Computed values

| Compound | Space group | System | observed | Method | Remark | Result |
|---|---|---|---|---|---|---|
| wurtzite GaN | - | Ge–Mg defect pair (GeGa–MgGa) | - | r²SCAN | - | lowest calculated energy vs. the NN pair (charge 0, separation 4.5 Å) 0.17 eV |
| HfNb₁₄Ta | No. 65 | - | - | r²SCAN | - | compression modulus 170 GPa |
| Ag₂Au₂Sb | No. 127 | - | - | r²SCAN | - | bare plasma frequency ω_pl 6.95 eV; square root of the mean-square Fermi velocity 10.9 ×10⁵ m/s; interconnect figure of merit ρλ 11.7 ×10⁻¹⁶ Ω m²; min. plasma freq. 6.61 eV; maximum plasma frequency 7.57 eV; figure of merit ρλ along the optimal transport axis 9.68 ×10⁻¹⁶ Ω m² |
| ThGeTe | I4/mmm | holes | - | HSE06 with spin–orbit coupling | - | S (600 K, doping 1e+18 cm⁻³) -10 μV K⁻¹; S (600 K, doping 1e+21 cm⁻³) 52 μV K⁻¹ |
| Ge₅Mn₁₂ | No. 87 | - | - | r²SCAN | - | E_f -0.1 eV per atom |
| STeZn₂ | No. 156 | +3% uniaxial strain along [11-20] | unstrained ZnS0.5Te0.5 (alloy): band gap 2.36 eV | HSE | - | calculated bandgap energy 1.2 eV |
| CdCl₆Ru | No. 12 | - | - | r²SCAN+rVV10 | - | convex hull distance ΔE_hull 75 meV atom⁻¹; cohesive energy E_c 2.94 eV per atom; density ρ 3.14 g/cm^3 |
| LiNO₃(0001) surface | No. 167 | top layer half a layer of Li, then NO₃ | - | r²SCAN | - | occupied surface-state energy referenced to the valence band top 0.42 eV; half the trace of the surface stress tensor (tensile positive) -0.9 N/m |
| AgBaGa₂ | No. 63 | - | - | DFT-LDA | - | electronic density of states near the Fermi level (within about 0.2 eV) 0.481 states/eV per atom |
| Pm-3m YMg(100) on Fd-3m MgIn2S4(100) | - | - | - | r²SCAN+rVV10 with HSE06 band edges | this method failed a lab check: a barrier's change between two metals on one substrate | φ_Bn 0.0255 eV; φ_Bp 2.70 eV |
| MnN | No. 2 | - | - | r²SCAN | - | single-crystal elastic constant C24 7.5 GPa; single-crystal elastic constant C25 -2.2 GPa; single-crystal elastic constant C26 -7.3 GPa; single-crystal elastic constant C34 -29.6 GPa; single-crystal elastic constant C35 0.5 GPa; single-crystal elastic constant C36 0.2 GPa |
| PTeTi | No. 71 | - | - | PET-OMat-S (machine-learned potential) | without LO-TO splitting | highest phonon wavenumber at q = 0 (without LO–TO splitting) 288 cm-1 |
| Hg3SSe2 | P3m1 | -2.4% uniaxial strain along [11-20], other dimensions held | - | GGA-PBEsol | - | lowest ω_opt(Γ) (< 0 if imaginary) 15.18 cm-1 |
| MoW₂ | No. 69 | - | - | r²SCAN | - | L* value 80; redness (a*) -1; CIELAB b* (+ yellow, − blue) 2; chroma (C*_ab) 3 |
| RbNaV2O6 | C2/c | - | - | r²SCAN | - | effective mass of holes at 6° to the a-axis 9.2 m₀; m* of holes at 6° from the normal to (001) 34 m₀ |
| CaCu₄In | No. 216 | at 2 GPa | - | GGA-PBEsol | - | volume 15 Å^3/atom |
| Na3SnBi2 | Fmm2 | - | - | r²SCAN+rVV10 | - | net magnetic moment μ 0.0 μB per atom |
| In₀.₄₃₇₅Ga₀.₅₆₂₅As/AlAs heterojunction on a (110) In₀.₃₇₅Al₀.₆₂₅As substrate | - | - | - | HSE06 with spin–orbit coupling | - | CBO (AlAs relative to In₀.₄₃₇₅Ga₀.₅₆₂₅As) 0.668 eV; VBO (In₀.₄₃₇₅Ga₀.₅₆₂₅As relative to AlAs) 0.469 eV; calculated band gap of In₀.₄₃₇₅Ga₀.₅₆₂₅As 0.724 eV; calculated band gap of AlAs 1.86 eV |
| C₄H₉NO₂Se | No. 2 | at 6 GPa | - | HSE06+BSE | - | binding energy of the lowest zero-momentum exciton 1.125 eV; n_BSE(589 nm) 1.946 |
| CaCu₄Pd | No. 187 | - | - | r²SCAN | - | compression modulus 110 GPa |
| Li8TaNb7O24 | R3 | - | - | r²SCAN | - | maximum phonon wavenumber 893 cm-1; average phonon wavenumber 375 cm-1; θ_D (from mean phonon frequency) 719 K; largest phonon DOS gap 149 cm-1; ZPE 69.7 meV atom⁻¹; c_v at 298 K 0.593 kJ/(kg K) |
| Nb₄S₈V | No. 194 | - | - | r²SCAN | - | m(V) 1.77 Bohr magnetons |
| CaMnO₆SrTi | No. 4 | - | - | HSE | - | maximum absolute local magnetic moment on Mn (atomic-sphere integration) 2.56 Bohr magnetons |
| K₃LaTe₆Y₂ | No. 12 | - | - | r²SCAN shifted to the HSE06 gap with spin–orbit coupling | - | calculated onset–gap separation (E_onset − E_gap) 0.83 eV; threshold energy for direct absorption of 10 per micrometer 2.77 eV; absorption coefficient at 589 nm from direct transitions 0.00 per μm; theoretical maximum power conversion efficiency of a 0.5 μm thick solar cell from direct absorption 6.9 % |